DFT results

[r²SCAN] Li2AgAs (space group P6_3/mmc): density = 4.79 g/cm³, energy above competing phases = 4 meV/atom, cohesive energy = 2.77 eV/atom, states at Fermi level = 0.044 per eV per atom
[r2SCAN+rVV10] SbAs3 (space group R3): density = 5.59 g/cm³, energy above competing phases = 52 meV/atom, cohesive energy = 2.95 eV/atom
[r2SCAN+rVV10] LiCdBSe3 (space group Cc): density = 4.46 g/cm³, cohesive energy = 3.52 eV/atom
[r²SCAN] La3OsIr2Ga3 (space group P-62m): density = 10.55 g/cm³, cohesive energy = 5.40 eV/atom, states at Fermi level = 0.75 per eV per atom
[r²SCAN] hexagonal nickel nitride: density = 8.22 g/cm³, energy above competing phases = 31 meV/atom, cohesive energy = 4.66 eV/atom, states at Fermi level = 0.53 per eV per atom [observed: Ni3N (hexagonal, P6322): density = 7.66 g/cm³]
[r2SCAN+rVV10] RbHf2AsS3 (space group Cm): density = 5.40 g/cm³, cohesive energy = 5.35 eV/atom
[GGA-PBE] Cr3Si-type Ta3Pt: density = 17.51 g/cm³, energy above competing phases = -52 meV/atom, cohesive energy = 7.90 eV/atom, states at Fermi level = 1.36 per eV per atom
[r²SCAN] AgPd2SnSe4 (space group R-3m): density = 7.65 g/cm³, cohesive energy = 3.30 eV/atom, states at Fermi level = 0.52 per eV per atom
[r²SCAN] DyMoO4Cl (space group C2/m): density = 4.93 g/cm³, energy above competing phases = -30 meV/atom
[GGA-PBE] SiB5C (space group C2/m): density = 2.52 g/cm³, energy above competing phases = 98 meV/atom, cohesive energy = 6.22 eV/atom
[r²SCAN] Pa2Au2In (space group P4/mbm), ISPIN = 1: density = 13.72 g/cm³, cohesive energy = 4.75 eV/atom, states at Fermi level = 1.535 per eV per atom
[r2SCAN+rVV10] CaWO4 (calcium tungstate) (space group I4_1/amd): density = 5.37 g/cm³, energy above competing phases = 73 meV/atom, cohesive energy = 6.51 eV/atom [observed: CaWO4 (scheelite, I41/a): density = 6.062 g/cm³]
[r2SCAN+rVV10] LiMnO4 (lithium permanganate) (space group Cmcm): density = 3.04 g/cm³, energy above competing phases = 157 meV/atom, cohesive energy = 4.28 eV/atom
[r²SCAN] SrAg2ZrF8 (space group I422): density = 5.11 g/cm³, cohesive energy = 4.82 eV/atom
[r2SCAN+rVV10] Sr2CaI6 (space group P4_2/mnm): density = 3.93 g/cm³, energy above competing phases = 44 meV/atom, cohesive energy = 3.52 eV/atom
[r²SCAN] NaCuNi2O6 (space group C2/m), ISPIN = 1: density = 4.47 g/cm³, cohesive energy = 4.07 eV/atom, states at Fermi level = 0.748 per eV per atom
[rev-vdW-DF2] Bi2O3 (bismuth oxide) (space group R-3c): density = 9.52 g/cm³, energy above competing phases = 29 meV/atom [observed: Bi2O3 (α (bismite), P21/c): density = 9.371 g/cm³ (X-ray)]
[r²SCAN] AcSbO (space group P4/nmm), ISPIN = 1: density = 8.47 g/cm³, cohesive energy = 5.09 eV/atom, states at Fermi level = 0.088 per eV per atom
[r2SCAN+rVV10] 1T-silicon ditelluride (space group P-3m1): density = 5.62 g/cm³, energy above competing phases = 122 meV/atom, cohesive energy = 3.24 eV/atom, states at Fermi level = 0.49 per eV per atom [observed: SiTe2 (CdI2 type, P-3m1): density = 4.39 g/cm³ (pycnometry)]
[r2SCAN+rVV10] CrS (chromium(II) sulfide) (space group P4_2/mmc): density = 3.51 g/cm³, cohesive energy = 4.18 eV/atom [observed: CrS (phase not stated): density = 4.1 g/cm³, cohesive energy = 824 kJ/mol (heats of formation)]
[r²SCAN] Rb2Na3AlO4 (space group C2): density = 3.44 g/cm³, energy above competing phases = 6 meV/atom, cohesive energy = 3.90 eV/atom
[GGA-PBE] CoSi (space group Pnma): density = 6.194 g/cm³, mean distance to the nearest neighbour = 2.282 Å, lattice constant a = 5.331 Å, lattice constant b = 2.919 Å, lattice constant c = 5.997 Å, mean distance from the Co site to its 10 nearest neighbours = 2.501 Å [observed: CoSi (cubic, P213): density = 6.65 g/cm³]
[r²SCAN] LiVO3 (lithium metavanadate) (space group C2/c): density = 3.49 g/cm³, energy above competing phases = 63 meV/atom, cohesive energy = 5.42 eV/atom [observed: density = 3.0005 g/cm³ (monoclinic)]
[GGA-PBE] ScAu2In (space group Fm-3m): density = 11.71 g/cm³, energy above competing phases = 8 meV/atom, cohesive energy = 3.76 eV/atom, states at Fermi level = 0.471 per eV per atom
[r²SCAN] CaO2 (space group P-1), no spin: density = 3.20 g/cm³, cohesive energy = 4.73 eV/atom [observed: CaO2 (I4/mmm): density = 3.23 g/cm³]
[r2SCAN+U] Rb3NiO2(O2)2 (space group P-1): density = 3.45 g/cm³, energy above competing phases = 33 meV/atom
[r2SCAN+rVV10] SnGe4Te5 (space group R3m): density = 6.20 g/cm³, cohesive energy = 3.31 eV/atom
[GGA-PBE] GdPd6Bi (space group Fm-3m): density = 11.76 g/cm³, energy above competing phases = 23 meV/atom, cohesive energy = 4.08 eV/atom, states at Fermi level = 0.36 per eV per atom
[r2SCAN+rVV10] BaPbF6 (barium hexafluoroplumbate) (space group C2/m): density = 6.68 g/cm³, energy above competing phases = 13 meV/atom, cohesive energy = 4.33 eV/atom
[r2SCAN+rVV10] HgSbO3 (space group P-31m): density = 6.78 g/cm³, cohesive energy = 3.62 eV/atom
[r2SCAN+rVV10] TlAgCd2Se4 (space group Cm): density = 6.21 g/cm³, energy above competing phases = 32 meV/atom, cohesive energy = 2.82 eV/atom
[r²SCAN] RbYbF3 (space group Pm-3m): density = 5.59 g/cm³, cohesive energy = 4.65 eV/atom